At the r²SCAN level, PdMoTi4 (P4/mmm, tetragonal) shows a unit-cell volume of 96.02 Å³ and a number of formula units Z of 1.
According to r²SCAN+rVV10, AlNaRb2Sb2 (Ibam, orthorhombic) has a unit-cell volume (24 atoms) of 816.2 Å³.
At the PBE+D3(BJ) level, θ-Ga2Cu shows a unit-cell volume of 45.55 Å³, a number of formula units Z of 1 and a volume per atom of 15.18 Å³.
According to PBEsol, ZrGe (zirconium monogermanide) (Fm-3m, cubic) has a unit-cell volume of 158.6 Å³ and a number of formula units Z of 4.
At the MACE-MPA-0 (machine-learned potential) level, TiCoF6 (Fm-3m, cubic) (remark: not the ground state) shows a unit-cell volume (Z = 4) of 487.6 Å³.
According to r²SCAN+rVV10, Sm2LaNa3Se6 (C2/m, monoclinic) has a unit-cell volume of 642.2 Å³ and a number of atoms in the cell of 24.
At the PBEsol level, PdCu (R-3m) shows a unit-cell volume (hexagonal axes, Z = 3) of 78.70 Å³ and a volume per atom of 13.12 Å³.
At the MACE-MPA-0+D3(BJ) (machine-learned potential) level, Zn2CdMgO4 (Pm, monoclinic) shows a unit-cell volume of 104.5 Å³ and a number of atoms in the cell of 8.
According to r²SCAN, KSbF5 (Cm, monoclinic) has a unit-cell volume (28 atoms) of 489.4 Å³.
According to GFN1-xTB (tight binding), SnSi3 (P3m1, trigonal) has a unit-cell volume of 96.48 Å³, a number of formula units Z of 1 and a volume per atom of 24.12 Å³.
According to r²SCAN, Ba2Ag2HfS5 (C2/m) has a unit-cell volume of 479.2 Å³, a number of atoms in the cell of 20 and a volume per atom of 23.96 Å³.
At the r²SCAN+SOC level, Ba2LaAu (P4/mmm) shows a unit-cell volume of 163.0 Å³, a number of atoms in the cell of 4 and a volume per atom of 40.75 Å³.